Simulation summary

GFN1-xTB (tight binding) gives rock-salt PbTe [Fm-3m] a volume of the unit cell (Z = 4) of 241.2 Å³.
r²SCAN predicts that Ca2NiSi3 [Fmmm] has a conventional cell volume of 952.8 Å³, a number of formula units Z of 8 and a volume per atom of 19.85 Å³.
PBEsol gives Sr2HfPbO6 [P4/mmm] a unit cell volume of 143.8 Å³, a number of atoms in the cell of 10 and a volume per atom of 14.38 Å³.
PET-OMAD-S (machine-learned potential) predicts that La3Sn [Pm-3m] has a cell volume V of 120.7 Å³ and a number of atoms in the cell of 4.